At the GGA-PBEsol level, BaScIrO6 (space group P312) shows a DOS near E_F (about ±0.2 eV) of 0.609 states/eV per atom, a spin polarization near the Fermi level of 72.07 % and a max. atomic spin moment m_s of 0.988 Bohr magnetons.
At the vdW-DF-cx level, RhNiCuZn(110) (space group F-43m) (6.1 Å film) shows a DOS near E_F (about ±0.2 eV) of 1.411 states/eV per atom.
At the r2SCAN+rVV10 level, ZrTi3Co2Pb2 (space group Pm) shows a DOS near E_F (about ±0.2 eV) of 0.742 states/eV per atom.
According to LDA, TiRh5 (space group Cmmm) (at 15 GPa) has a DOS near E_F (about ±0.2 eV) of 0.971 states/eV per atom.